crystal; space group; theory; result
rhombohedral LaHfN2; #166; r2SCAN+SOC; "volume of the conventional unit cell (hexagonal axes) 171.5 Å³; number of atoms in the cell 12"
orthorhombic IrOsO4; #47; r²SCAN; "volume of the conventional unit cell (Z = 2) 127.7 Å³; volume per atom 10.64 Å³"
NaLiWO4; I-4; PBE0; "volume of the conventional unit cell 230.0 Å³; number of atoms in the cell 14"
tetragonal Ba2Nb5O9; #123; PBEsol; volume of the conventional unit cell (Z = 1) 209.8 Å³
cubic MoCd3; #221; PBEsol; volume of the conventional unit cell (Z = 1) 72.34 Å³
Mg3Pd2Sn; Cmmm; r²SCAN; volume of the conventional unit cell (12 atoms) 212.8 Å³
alpha-UO2(OH)2; -; r2SCAN+rVV10; "volume of the conventional unit cell 294.0 Å³; number of formula units Z 4"
trigonal Ca3HfTi2O9; #164; MACE-MPA-0 (machine-learned potential); volume of the conventional unit cell (Z = 1) 188.1 Å³